DFT results

Task: estimate the r2SCAN+rVV10 result for B7F6Y6 [Amm2] (nonmagnetic calculation).
Answer: formation energy -2.23 eV/atom